Calculated properties

Calculations on δ-Pd2Al3 (No. 164) with DFT (r2SCAN) yield a volume of the unit cell (5 atoms) of 79.95 Å³.